Calculated properties

We ran r2SCAN, quasi-harmonic to first order, at constant pressure, with the electrons' part, if any on ZrTaSiBO8 [I-4m2] and found that its heat capacity at constant pressure at 300 K by r2SCAN is 194 J/(mol K).

When HfZr$_{7}$ [P-6m2, no. 187] is calculated with r2SCAN, quasi-harmonic to first order, at constant pressure, with the electrons' part, if any, the heat capacity at constant pressure at 300 K by r2SCAN is 199.2 J/(mol K).

We ran r2SCAN, quasi-harmonic to first order, at constant pressure, with the electrons' part, if any on Cu$_{3}$Cd$_{2}$Zn [P6$_{3}$/mmc, no. 194] and found that its heat capacity at constant pressure at 300 K by r2SCAN is 151.2 J/(mol K).

We ran r2SCAN, quasi-harmonic to first order, at constant pressure, with the electrons' part, if any on perovskite SrBiO$_{3}$ and found that its heat capacity at constant pressure at 300 K by r2SCAN is 110.5 J/(mol K).

We ran r2SCAN+rVV10, quasi-harmonic to first order, at constant pressure, with the electrons' part, if any on In$_{7}$Te$_{10}$ [R32, no. 155] and found that its heat capacity at constant pressure at 300 K by r2SCAN is 415 J/(mol K).

We ran r2SCAN, quasi-harmonic to first order, at constant pressure, with the electrons' part, if any on FeSi-type manganese silicide (MnSi) and found that its heat capacity at constant pressure at 300 K by r2SCAN is 44.2 J/(mol K). Measurements on MnSi (P213) find a heat capacity of 45.93 J/(mol K) (298.15 K).

We ran r2SCAN, quasi-harmonic to first order, at constant pressure, with the electrons' part, if any on Ta5Ru [C2/m] and found that its heat capacity at constant pressure at 300 K by r2SCAN is 147.6 J/(mol K).

When YPtSbO6 [P312] is calculated with r2SCAN, quasi-harmonic to first order, at constant pressure, with the electrons' part, if any, the heat capacity at constant pressure at 300 K by r2SCAN is 166.5 J/(mol K).

When chalcopyrite CdSiAs2 [I-42d] is calculated with r2SCAN, quasi-harmonic to first order, at constant pressure, with the electrons' part, if any, the heat capacity at constant pressure at 300 K by r2SCAN is 91.2 J/(mol K).

When calcite-type TiBO3 [R-3c] is calculated with r2SCAN, quasi-harmonic to first order, at constant pressure, with the electrons' part, if any, the heat capacity at constant pressure at 300 K by r2SCAN is 79.0 J/(mol K).

When Zn$_{3}$Ta$_{2}$O$_{8}$ [C2/c, no. 15] is calculated with r2SCAN, quasi-harmonic to first order, at constant pressure, with the electrons' part, if any, the heat capacity at constant pressure at 300 K by r2SCAN is 248 J/(mol K).

When ScAlB3 [Cmcm] is calculated with r2SCAN, quasi-harmonic to first order, at constant pressure, with the electrons' part, if any, the heat capacity at constant pressure at 300 K by r2SCAN is 84.5 J/(mol K).